DFT-r2SCAN predicts that MgWRuOs in F-43m has a cell volume of 234.1 Å³ and a number of formula units Z of 4.
BEEF-vdW predicts that VSn2 in P6222 has a volume of the conventional unit cell (Z = 3) of 182.0 Å³.
DFT-PBEsol predicts that Ga4As3 in R-3m has a cell volume V (hexagonal axes, 21 atoms) of 396.5 Å³.
PET-MAD-S 1.6+D3(BJ) (machine-learned potential) predicts that AlB3N4 in Amm2 has a volume of the conventional unit cell (Z = 2) of 111.3 Å³ and a volume per atom of 6.957 Å³.
DFT-PBEsol gives SrScAgTe3 in Cmcm a unit cell volume of 670.2 Å³, a number of atoms in the cell of 24 and a volume per atom of 27.93 Å³.
MEAM (force field) gives alpha-Fe a cell volume (2 atoms) of 23.48 Å³.
Stillinger-Weber (force field) gives CdZnSeTe in R3m a cell volume (hexagonal axes) of 336.9 Å³ and a number of atoms in the cell of 12.
SevenNet-l3i5 (machine-learned potential) gives RbSbF3Br in P-1 a cell volume (Z = 2) of 289.6 Å³.
r2SCAN+rVV10 gives CsIn2Sb2 in Immm a conventional cell volume of 366.2 Å³ and a number of atoms in the cell of 10.
DFT-r2SCAN gives PdAgZn4 in Cmmm a cell volume V of 173.0 Å³, a number of atoms in the cell of 12 and a volume per atom of 14.42 Å³.
r2SCAN+rVV10 gives RbCd(NO3)Cl2 in P63/mmc a volume of the conventional unit cell of 343.8 Å³ and a number of atoms in the cell of 16.
SevenNet-l3i5 (machine-learned potential) gives TiNbCo4 in F-43m a cell volume V (Z = 4) of 300.1 Å³ and a volume per atom of 12.50 Å³.
HSE06+D3 gives LiCuGa2Te4 in I-4 a unit-cell volume of 431.2 Å³ and a number of formula units Z of 2.
PET-OMat-S (machine-learned potential) predicts that GeBi2Te4 in I-4m2 has a conventional cell volume (Z = 2) of 479.1 Å³ and a volume per atom of 34.22 Å³.
DFT-PBE gives Cs3CrSe3 in P63/mcm a conventional cell volume (14 atoms) of 576.1 Å³ and a volume per atom of 41.15 Å³.
DFT-PBE gives MoNb2N3 in P-3m1 a volume of the conventional unit cell (6 atoms) of 63.20 Å³.
DFT (LDA) predicts that L12 Zr3Al has a cell volume (Z = 1) of 78.87 Å³.
r2SCAN+rVV10 gives Te8Se in C2 a cell volume V of 607.7 Å³ and a number of formula units Z of 2.
BLYP predicts that CsCl-type TiFe has a unit cell volume (Z = 1) of 26.60 Å³.
PET-OMat-S (machine-learned potential) gives Cu4MnTe4 in I-42m a volume of the conventional unit cell of 426.5 Å³ and a number of formula units Z of 2.
MACE-MPA-0 (machine-learned potential) predicts that IrS2 in P42/mnm has a cell volume V of 106.2 Å³ and a number of atoms in the cell of 6.
PET-OMat-S (machine-learned potential) gives Fe3Sn in P63/mmc a unit cell volume of 111.2 Å³ and a number of atoms in the cell of 8.
DFT-HSE06 predicts that Ca2MgZnAs2I2 in P3m1 has a cell volume V of 241.3 Å³ and a number of atoms in the cell of 8.
PET-OMat-S (machine-learned potential) gives RbScGeBr6 in P312 a cell volume V of 342.0 Å³ and a number of formula units Z of 1.